We ran PBE0 on the complex formed by a substitutional F impurity at the O site and a substitutional Cl impurity at the O site in alpha-Al₂O₃ [No. 167] and found that its binding energy (positive if they attract) (Cl_O(+1) + F_O(+1) → Cl_O–F_O(+2)) is -0.18 eV and its binding energy (positive if they attract) (Cl_O(+1) + F_O(-1) → Cl_O–F_O(0)) is 1.25 eV.

When Ca on Hf's site next to Nb on Hf's site in monoclinic HfO2 [P21/c] is calculated with HSE06 hybrid DFT (remark: the host may rearrange around Ca_Hf(0)), the binding energy (positive if they attract) (between neutral defects) is 2.67 eV.

We ran HSE06 hybrid DFT on the complex formed by the B vacancy and a substitutional C impurity at the N site in h-BN (remark: C_N–v_B can rearrange into a lower defect; v_B can rearrange into a lower defect) and found that its binding energy (positive if they attract) (C_N(0) + v_B(-1) → C_N–v_B(-1)) is 1.47 eV and its binding energy (positive if they attract) (C_N(-1) + v_B(-1) → C_N–v_B(-2)) is 0.38 eV.

We ran HSE06 hybrid DFT on the complex formed by the O vacancy and a substitutional As impurity at the Si site in alpha-quartz SiO₂ [No. 154] (remark: the host may rearrange around As_Si–v_O(+1)) and found that its binding energy (positive if they attract) (As_Si(+1) + v_O(0) → As_Si–v_O(+1)) is 2.75 eV.